With r2SCAN meta-GGA, we obtain for Sr₂ScPt₃As₄ (space group No. 115) an ε2^inter(0.5 eV) of 47, an ε2^inter(0.75 eV) of 28, an ε2^inter(1 eV) of 16, an ε2^inter(1.25 eV) of 12, an ε2^inter(1.5 eV) of 10 and an ε2^inter(2 eV) of 9.8.

With r2SCAN meta-GGA, we obtain for La₂PtAl₆ (space group No. 164) an ε2^inter(0.5 eV) of 81, an ε2^inter(0.75 eV) of 50, an ε2^inter(1 eV) of 33, an ε2^inter(1.25 eV) of 30, an ε2^inter(1.5 eV) of 29 and an ε2^inter(2 eV) of 23.

With r2SCAN meta-GGA, we obtain for ScMnNi (space group Imma) an ε2^inter(0.5 eV) of 35, an ε2^inter(0.75 eV) of 57, an ε2^inter(1 eV) of 43, an ε2^inter(1.25 eV) of 34, an ε2^inter(1.5 eV) of 30 and an ε2^inter(2 eV) of 19.

Calculations on YPd₆Sn (space group No. 123) with r2SCAN meta-GGA yield an ε2^inter(0.5 eV) of 23, an ε2^inter(0.75 eV) of 20, an ε2^inter(1 eV) of 28, an ε2^inter(1.25 eV) of 35, an ε2^inter(1.5 eV) of 32 and an ε2^inter(2 eV) of 28.